Within r2SCAN meta-GGA, YMg4Co [Pmma] is found to have a states at the Fermi level per eV per atom of its element (Y 4d) of 0.90 and a states at the Fermi level per eV per atom of its element (Co 3d) of 0.37. Within r2SCAN meta-GGA, Ni2PtP [Cmcm] is found to have a states at the Fermi level per eV per atom of its element (Ni 3d) of 0.44, a states at the Fermi level per eV per atom of its element (Pt 5d) of 0.22 and a states at the Fermi level per eV per atom of its element (P 3p) of 0.21. orthorhombic Ag7 Ga2 Zn3 [Fmmm] was studied in r2SCAN meta-GGA, where its states at the Fermi level per eV per atom of its element (Ag 4d) equals 0.049, its states at the Fermi level per eV per atom of its element (Zn 3d) equals 0.006, its states at the Fermi level per eV per atom of its element (Ga 4s) equals 0.11 and its states at the Fermi level per eV per atom of its element (Ga 4p) equals 0.49. Within r2SCAN meta-GGA, tetragonal Ca1 Ir1 N1 P1 [P4/nmm] is found to have a states at the Fermi level per eV per atom of its element (Ca 3d) of 0.098, a states at the Fermi level per eV per atom of its element (Ir 5d) of 0.19, a states at the Fermi level per eV per atom of its element (P 3p) of 0.12 and a states at the Fermi level per eV per atom of its element (N 2p) of 0.12. Within r2SCAN meta-GGA, tetragonal Co1 Hf1 Mn1 Zr1 [P4mm] is found to have a states at the Fermi level per eV per atom of its element (Hf 5d) of 0.56, a states at the Fermi level per eV per atom of its element (Zr 4d) of 0.70, a states at the Fermi level per eV per atom of its element (Mn 3d) of 0.84 and a states at the Fermi level per eV per atom of its element (Co 3d) of 0.23. La6Ge2PTe3 [C2/m] was studied in r2SCAN+rVV10, where its states at the Fermi level per eV per atom of its element (La 5d) equals 0.35, its states at the Fermi level per eV per atom of its element (La 4f) equals 0.041, its states at the Fermi level per eV per atom of its element (Ge 4s) equals 0.001, its states at the Fermi level per eV per atom of its element (Ge 4p) equals 0.10, its states at the Fermi level per eV per atom of its element (P 3p) equals 0.037 and its states at the Fermi level per eV per atom of its element (Te 5s) equals 0.001. Ag2AsSe5 [P1] was studied in r2SCAN+rVV10, where its states at the Fermi level per eV per atom of its element (Ag 4d) equals 0.26, its states at the Fermi level per eV per atom of its element (As 4s) equals 0.018, its states at the Fermi level per eV per atom of its element (As 4p) equals 0.067 and its states at the Fermi level per eV per atom of its element (Se 4p) equals 0.57. G-phase Zr₆Ni₁₆Ge₇ was studied in r2SCAN meta-GGA, where its states at the Fermi level per eV per atom of its element (Zr 4d) equals 0.65, its states at the Fermi level per eV per atom of its element (Ni 3d) equals 0.57, its states at the Fermi level per eV per atom of its element (Ge 4s) equals 0.029 and its states at the Fermi level per eV per atom of its element (Ge 4p) equals 0.29. tetragonal Ga2 Ge1 Mg1 [P4/mmm] was studied in r2SCAN meta-GGA, where its states at the Fermi level per eV per atom of its element (Ga 4s) equals 0.14, its states at the Fermi level per eV per atom of its element (Ga 4p) equals 0.26, its states at the Fermi level per eV per atom of its element (Ge 4s) equals 0.074 and its states at the Fermi level per eV per atom of its element (Ge 4p) equals 0.45. Y3Ni2In3 [P-62m] was studied in r2SCAN meta-GGA, where its states at the Fermi level per eV per atom of its element (Y 4d) equals 0.77, its states at the Fermi level per eV per atom of its element (Ni 3d) equals 0.37, its states at the Fermi level per eV per atom of its element (In 5s) equals 0.034 and its states at the Fermi level per eV per atom of its element (In 5p) equals 0.49. Within r2SCAN meta-GGA, orthorhombic Al3 Cu2 Fe1 Sc2 Zr1 [Amm2] is found to have a states at the Fermi level per eV per atom of its element (Sc 3d) of 0.85, a states at the Fermi level per eV per atom of its element (Zr 4d) of 1.09, a states at the Fermi level per eV per atom of its element (Fe 3d) of 1.02, a states at the Fermi level per eV per atom of its element (Cu 3d) of 0.099 and a states at the Fermi level per eV per atom of its element (Al 3p) of 0.36. Within r2SCAN meta-GGA, tetragonal Al1 La2 Ni2 [P4/mbm] is found to have a states at the Fermi level per eV per atom of its element (La 5d) of 0.65, a states at the Fermi level per eV per atom of its element (La 4f) of 0.10, a states at the Fermi level per eV per atom of its element (Ni 3d) of 0.40 and a states at the Fermi level per eV per atom of its element (Al 3p) of 0.67. tetragonal Pd3 Sr5 [I4/mcm] was studied in r2SCAN meta-GGA, where its states at the Fermi level per eV per atom of its element (Sr 4d) equals 0.44 and its states at the Fermi level per eV per atom of its element (Pd 4d) equals 0.089. La3CuAu3 [Imm2] was studied in r2SCAN meta-GGA, where its states at the Fermi level per eV per atom of its element (La 5d) equals 1.23, its states at the Fermi level per eV per atom of its element (La 4f) equals 0.12, its states at the Fermi level per eV per atom of its element (Cu 3d) equals 0.063 and its states at the Fermi level per eV per atom of its element (Au 5d) equals 0.053. Within r2SCAN meta-GGA, tetragonal Mg1 Rh2 Zr1 [P4/mmm] is found to have a states at the Fermi level per eV per atom of its element (Zr 4d) of 0.20 and a states at the Fermi level per eV per atom of its element (Rh 4d) of 0.10. Within r2SCAN meta-GGA, hexagonal Au1 Ga3 Ge2 La3 [P6̄2m] is found to have a states at the Fermi level per eV per atom of its element (La 5d) of 0.64, a states at the Fermi level per eV per atom of its element (La 4f) of 0.086, a states at the Fermi level per eV per atom of its element (Au 5d) of 0.21, a states at the Fermi level per eV per atom of its element (Ga 4s) of 0.095, a states at the Fermi level per eV per atom of its element (Ga 4p) of 0.30 and a states at the Fermi level per eV per atom of its element (Ge 4s) of 0.035. Within r2SCAN meta-GGA, tetragonal Al1 Au1 Pd5 [P4/mmm] is found to have a states at the Fermi level per eV per atom of its element (Pd 4d) of 0.44, a states at the Fermi level per eV per atom of its element (Au 5d) of 0.16 and a states at the Fermi level per eV per atom of its element (Al 3p) of 0.20. Within r2SCAN meta-GGA, Mg8Cu [I4/mmm] is found to have a states at the Fermi level per eV per atom of its element (Cu 3d) of 0.068. Within r2SCAN meta-GGA, Ni2RuPt3 [Cmmm] is found to have a states at the Fermi level per eV per atom of its element (Ni 3d) of 1.26, a states at the Fermi level per eV per atom of its element (Ru 4d) of 1.47 and a states at the Fermi level per eV per atom of its element (Pt 5d) of 0.69. hexagonal Ge1 Te2 Ti6 [P6̄2m] was studied in r2SCAN meta-GGA, where its states at the Fermi level per eV per atom of its element (Ti 3d) equals 0.97, its states at the Fermi level per eV per atom of its element (Ge 4s) equals 0.002, its states at the Fermi level per eV per atom of its element (Ge 4p) equals 0.056, its states at the Fermi level per eV per atom of its element (Te 5s) equals 0.004 and its states at the Fermi level per eV per atom of its element (Te 5p) equals 0.049. Ba2BiCuS5 [Cmc21] was studied in r2SCAN+rVV10, where its states at the Fermi level per eV per atom of its element (Ba 5d) equals 0.047, its states at the Fermi level per eV per atom of its element (Bi 6s) equals 0.091, its states at the Fermi level per eV per atom of its element (Bi 6p) equals 0.017, its states at the Fermi level per eV per atom of its element (Cu 3d) equals 0.64 and its states at the Fermi level per eV per atom of its element (S 3p) equals 0.52. monoclinic Fe4 Ga1 Y4 [C2/m] was studied in r2SCAN meta-GGA, where its states at the Fermi level per eV per atom of its element (Y 4d) equals 0.56, its states at the Fermi level per eV per atom of its element (Fe 3d) equals 0.68, its states at the Fermi level per eV per atom of its element (Ga 4s) equals 0.020 and its states at the Fermi level per eV per atom of its element (Ga 4p) equals 0.34. tetragonal Au3 In1 Zr4 [P4/mmm] was studied in r2SCAN meta-GGA, where its states at the Fermi level per eV per atom of its element (Zr 4d) equals 1.07, its states at the Fermi level per eV per atom of its element (Au 5d) equals 0.14, its states at the Fermi level per eV per atom of its element (In 5s) equals 0.011 and its states at the Fermi level per eV per atom of its element (In 5p) equals 0.33. tetragonal As1 Hf4 Si1 [P4/mcc] was studied in r2SCAN meta-GGA, where its states at the Fermi level per eV per atom of its element (Hf 5d) equals 0.41, its states at the Fermi level per eV per atom of its element (Si 3p) equals 0.067, its states at the Fermi level per eV per atom of its element (As 4s) equals 0.007 and its states at the Fermi level per eV per atom of its element (As 4p) equals 0.072.